Computed values

At the r2SCAN+rVV10 level, Cs<sub>3</sub>Te<sub>4</sub>Cl<sub>2</sub> (space group Cmmm, no. 65) (without spin polarization) shows a theoretical density of 4.88 g/cm3, an atomization energy per atom of 2.90 eV per atom and an electronic DOS g(E<sub>F</sub>) of 0.277 per eV per atom.

At the r2SCAN level, the Mn-Be-Al compound Mn<sub>9</sub>Be<sub>4</sub>Al<sub>3</sub> (space group I4/mmm, no. 139) shows a volume per atom of 12.1 Å^3/atom.